Simulation summary

IrBrCl6 [C2/c] was studied in r2SCAN+rVV10, where its Vzz(Br) equals 124 ×10²¹ V/m², its bromine electric field gradient (EFG) asymmetry parameter equals 0.06, its magnitude of CQ(Br) equals 928 MHz and its highest ν_NQR(Br) equals 464 MHz.
tetragonal CrFe₂Ir [I4/mmm, tetragonal] was studied in r2SCAN meta-GGA, where its Vzz(Cr) equals 1.78 ×10²¹ V/m², its chromium electric field gradient (EFG) asymmetry parameter equals 0.00, its magnitude of CQ(Cr) equals 6.44 MHz, its highest ν_NQR(Cr) equals 3.22 MHz, its Vzz(Fe) equals 1.88 ×10²¹ V/m² and its iron electric field gradient (EFG) asymmetry parameter equals 0.00.
Within r2SCAN+rVV10, Cs6AuH3Br2 [C2/m] is found to have a Vzz(Br) of 1.62 ×10²¹ V/m², a bromine electric field gradient (EFG) asymmetry parameter of 0.16, a magnitude of CQ(Br) of 12.1 MHz and a highest ν_NQR(Br) of 6.07 MHz.
Within r2SCAN meta-GGA, Sc6CuAl3 [P21/m] is found to have a Vzz(Cu) of -1.88 ×10²¹ V/m², a copper electric field gradient (EFG) asymmetry parameter of 0.17, a magnitude of CQ(Cu) of 9.98 MHz and a highest ν_NQR(Cu) of 5.01 MHz.
CsPaSb2 [R-3m] was studied in r2SCAN+rVV10, where its Vzz(Sb) equals 5.49 ×10²¹ V/m², its antimony electric field gradient (EFG) asymmetry parameter equals 0.00, its magnitude of CQ(Sb) equals 72.1 MHz and its highest ν_NQR(Sb) equals 21.6 MHz.
Within r2SCAN meta-GGA, tetragonal Y₂Rh₅ZnGe₂ [P4/mbm, tetragonal] is found to have a Vzz(Ge) of -2.60 ×10²¹ V/m², a germanium electric field gradient (EFG) asymmetry parameter of 0.19, a magnitude of CQ(Ge) of 12.3 MHz and a highest ν_NQR(Ge) of 2.05 MHz.
Within r2SCAN meta-GGA, Ba3MnN3 [P63/m] is found to have a Vzz(Ba) of 8.22 ×10²¹ V/m², a barium electric field gradient (EFG) asymmetry parameter of 0.06, a magnitude of CQ(Ba) of 46.9 MHz, a highest ν_NQR(Ba) of 23.5 MHz, a Vzz(Mn) of 4.73 ×10²¹ V/m² and a manganese electric field gradient (EFG) asymmetry parameter of 0.00.
tetragonal Ag₂WS₄ (silver tungsten sulfide) [I4̄2m, tetragonal] was studied in r2SCAN+rVV10, where its Vzz(Ag) equals -5.18 ×10²¹ V/m², its silver electric field gradient (EFG) asymmetry parameter equals 0.12, its Vzz(W) equals -9.61 ×10²¹ V/m², its tungsten electric field gradient (EFG) asymmetry parameter equals 0.00, its Vzz(S) equals -3.47 ×10²¹ V/m² and its sulfur electric field gradient (EFG) asymmetry parameter equals 0.71.
Within r2SCAN meta-GGA, hexagonal Gd₃Rh₂Cd₃ [P6̄2m, hexagonal] is found to have a Vzz(Gd) of 12.0 ×10²¹ V/m², a gadolinium electric field gradient (EFG) asymmetry parameter of 0.08, a magnitude of CQ(Gd) of 369 MHz, a highest ν_NQR(Gd) of 185 MHz, a Vzz(Rh) of 8.62 ×10²¹ V/m² and a rhodium electric field gradient (EFG) asymmetry parameter of 0.00.
Within r2SCAN+rVV10, monoclinic AlPSe [P2₁/m, monoclinic] is found to have a Vzz(Se) of 1.45 ×10²¹ V/m² and a selenium electric field gradient (EFG) asymmetry parameter of 0.19.
Within r2SCAN meta-GGA, monoclinic Y₂V₄Ga₃C₃ [C2/c, monoclinic] is found to have a Vzz(Y) of 3.47 ×10²¹ V/m² and an yttrium electric field gradient (EFG) asymmetry parameter of 0.65.
Within r2SCAN+rVV10, rhombohedral Ba₃PbUS₆ [R3̄c, rhombohedral] is found to have a Vzz(S) of 3.28 ×10²¹ V/m², a sulfur electric field gradient (EFG) asymmetry parameter of 0.84, a magnitude of CQ(S) of 5.51 MHz and a highest ν_NQR(S) of 3.06 MHz.
trigonal Ti₂CTe₂ [P3̄m1, trigonal] was studied in r2SCAN+rVV10, where its Vzz(Ti) equals -0.32 ×10²¹ V/m², its titanium electric field gradient (EFG) asymmetry parameter equals 0.00, its magnitude of CQ(Ti) equals 1.92 MHz, its highest ν_NQR(Ti) equals 0.411 MHz, its Vzz(C) equals 0.00 ×10²¹ V/m² and its Vzz(Te) equals -28.9 ×10²¹ V/m².
trigonal Hf₂ZrC₃ [P3̄m1, trigonal] was studied in r2SCAN meta-GGA, where its Vzz(Hf) equals 0.20 ×10²¹ V/m², its hafnium electric field gradient (EFG) asymmetry parameter equals 0.00, its magnitude of CQ(Hf) equals 16.6 MHz, its highest ν_NQR(Hf) equals 3.56 MHz, its Vzz(Zr) equals -0.20 ×10²¹ V/m² and its zirconium electric field gradient (EFG) asymmetry parameter equals 0.00.
Within r2SCAN meta-GGA, CaPd2Ge2 [P4/nmm] is found to have a Vzz(Ca) of 0.74 ×10²¹ V/m², a calcium electric field gradient (EFG) asymmetry parameter of 0.00, a magnitude of CQ(Ca) of 0.728 MHz and a highest ν_NQR(Ca) of 0.156 MHz.
monoclinic AgAu₃InGa [P2₁/m, monoclinic] was studied in r2SCAN meta-GGA, where its Vzz(Ag) equals -3.98 ×10²¹ V/m², its Vzz(In) equals -8.48 ×10²¹ V/m², its indium electric field gradient (EFG) asymmetry parameter equals 0.02, its magnitude of CQ(In) equals 158 MHz and its highest ν_NQR(In) equals 26.4 MHz.
Within r2SCAN meta-GGA, tetragonal LaIrPdSb₂ [P4/nmm, tetragonal] is found to have a Vzz(La) of 1.78 ×10²¹ V/m², a lanthanum electric field gradient (EFG) asymmetry parameter of 0.00, a magnitude of CQ(La) of 8.87 MHz, a highest ν_NQR(La) of 1.90 MHz, a Vzz(Pd) of -1.94 ×10²¹ V/m² and a palladium electric field gradient (EFG) asymmetry parameter of 0.00.
Within r2SCAN meta-GGA, L10 PtZn [P4/mmm, tetragonal] is found to have a Vzz(Zn) of 0.88 ×10²¹ V/m², a zinc electric field gradient (EFG) asymmetry parameter of 0.00, a magnitude of CQ(Zn) of 2.59 MHz and a highest ν_NQR(Zn) of 0.778 MHz.
Within r2SCAN+rVV10, triclinic C₁₃H₁₉NO₂ [P1̄, triclinic] is found to have a Vzz(N) of -5.94 ×10²¹ V/m², a nitrogen electric field gradient (EFG) asymmetry parameter of 0.43, a magnitude of CQ(N) of 2.94 MHz and a highest ν_NQR(N) of 2.52 MHz.
cubic CrSbSe [P2₁3, cubic] was studied in r2SCAN meta-GGA, where its Vzz(Cr) equals -0.139 ×10²¹ V/m², its chromium electric field gradient (EFG) asymmetry parameter equals 0.00, its magnitude of CQ(Cr) equals 0.503 MHz, its highest ν_NQR(Cr) equals 0.251 MHz, its Vzz(Sb) equals 55.1 ×10²¹ V/m² and its antimony electric field gradient (EFG) asymmetry parameter equals 0.00.
MgIr2Sn [P4/mmm] was studied in r2SCAN meta-GGA, where its Vzz(Mg) equals 0.68 ×10²¹ V/m², its magnesium electric field gradient (EFG) asymmetry parameter equals 0.00, its magnitude of CQ(Mg) equals 3.26 MHz, its highest ν_NQR(Mg) equals 0.979 MHz, its Vzz(Sn) equals -4.07 ×10²¹ V/m² and its tin electric field gradient (EFG) asymmetry parameter equals 0.00.
Within r2SCAN meta-GGA, tetragonal PtCu₂Zn₄ [I4/mmm, tetragonal] is found to have a Vzz(Cu) of -5.41 ×10²¹ V/m², a copper electric field gradient (EFG) asymmetry parameter of 0.67, a magnitude of CQ(Cu) of 28.8 MHz, a highest ν_NQR(Cu) of 15.4 MHz, a Vzz(Zn) of -7.89 ×10²¹ V/m² and a zinc electric field gradient (EFG) asymmetry parameter of 0.97.
hexagonal Ti₂PdN [P6₃/mmc, hexagonal] was studied in r2SCAN meta-GGA, where its Vzz(Ti) equals -0.15 ×10²¹ V/m², its titanium electric field gradient (EFG) asymmetry parameter equals 0.00, its magnitude of CQ(Ti) equals 0.902 MHz, its highest ν_NQR(Ti) equals 0.193 MHz, its Vzz(N) equals -0.05 ×10²¹ V/m² and its nitrogen electric field gradient (EFG) asymmetry parameter equals 0.00.
cubic UPt₄Ge₁₂ [Im3̄, cubic] was studied in r2SCAN meta-GGA, where its Vzz(U) equals 0.00 ×10²¹ V/m², its Vzz(Ge) equals 5.03 ×10²¹ V/m², its magnitude of CQ(Ge) equals 23.8 MHz and its highest ν_NQR(Ge) equals 3.95 MHz.